compound & symmetry & method & result \\
\hline
La2LuZr3Ga4 & C222 & PET-OMAD-S (machine-learned potential) & unit cell volume 467.4 Å³; number of atoms in the cell 20 \\
GdBO$_3$ (gadolinium borate) & #11 & r²SCAN+rVV10 & conventional cell volume (Z = 2) 113.9 Å³; volume per atom 11.39 Å³ \\
BiC$_2$Cl$_4$N$_3$ & #63 & rVV10 & cell volume V 818.1 Å³; number of formula units Z 4 \\
Li3ZnSc8Ni4 & I4/mmm & r²SCAN & cell volume V (Z = 2) 576.1 Å³ \\
szomolnokite (FeSO$_4$·H$_2$O) & - & vdW-DF-cx & volume of the unit cell 362.9 Å³; number of atoms in the cell 36; volume per atom 10.08 Å³ \\
K2O & Pnma & PET-OMat-S+D3(BJ) (machine-learned potential) & unit-cell volume 238.1 Å³; number of atoms in the cell 12 \\
CdAlS2Cl & P2/m & MACE-MPA-0 (machine-learned potential) & cell volume 119.6 Å³; number of atoms in the cell 5 \\
Be3ZnSTe3 & R3m & PBEsol+D3(BJ)+U & cell volume V (hexagonal axes, Z = 3) 491.7 Å³; volume per atom 20.49 Å³ \\